When tetragonal La3ZnN3 (space group P4/mmm) is calculated with vdW-DF, the unit-cell volume (Z = 1) is 134.8 Å³ and the volume per atom is 19.26 Å³.
We ran r2SCAN+SOC on rock-salt HfN (space group Fm-3m) and found that its volume of the conventional unit cell (Z = 4) is 92.56 Å³.
When trigonal Ho2O2Se (space group P-3m1) is calculated with PBE, the volume of the unit cell is 86.10 Å³, the number of atoms in the cell is 5 and the volume per atom is 17.22 Å³.
When rock-salt nickel oxide is calculated with r2SCAN (remark: doubtful), the cell volume is 69.83 Å³ and the number of formula units Z is 4.